Calculated properties

| crystal | space group | functional | remark | result |
|---|---|---|---|---|
| AgS | I41/acd | PET-OMat-S (machine-learned potential) | - | unit cell volume (32 atoms) 643.3 Å³ |
| Pr4Cr3C6 | R-3m | PBE | - | unit-cell volume (hexagonal axes, 39 atoms) 602.5 Å³ |
| TiPt3Ag2 | Cmmm | r²SCAN+SOC | - | cell volume V (12 atoms) 188.4 Å³ |
| ZrNb2ReS8 | P3m1 | optPBE-vdW | doubtful | conventional cell volume (Z = 1) 247.3 Å³; volume per atom 20.61 Å³ |
| SrSc2O4 | Cmcm | SevenNet-l3i5 (machine-learned potential) | - | volume of the conventional unit cell 361.1 Å³; number of formula units Z 4 |
| Pb2FeNbO6 | Fm-3m | PBEsol | not the ground state; doubtful: two programs disagree under PBEsol | unit-cell volume (40 atoms) 504.5 Å³ |
| calcium titanium sulfide (CaTiS3) | I4/mcm | r2SCAN | - | volume of the unit cell 404.1 Å³; number of atoms in the cell 20 |
| BaSrPrSbO6 | F-43m | r2SCAN | - | volume of the conventional unit cell (40 atoms) 633.2 Å³ |